Compound	Space group	Theory	Result
graphite contact to ML PbI2	-	r²SCAN+rVV10	unrelaxed work of separation 0.219 J/m²; work function of the contact 4.28 eV; change of vacuum level on adding the sheet 0.0956 eV
tungsten boride (W4B)	I-4m2, no. 119	r2SCAN	volume 13.7 Å³/atom
intermetallic TiPd2Sn	P4/mmm, no. 123	r2SCAN	resistivity times mean free path, ρλ (in the basal plane) 13.70 10⁻¹⁶ Ω m²; resistivity times mean free path, ρλ (along c) 37.48 10⁻¹⁶ Ω m²
Na2Li2CeO4	C2/m	r2SCAN	energy above hull 36 meV/atom; cohesive energy 4.70 eV/atom; density 3.65 g/cm³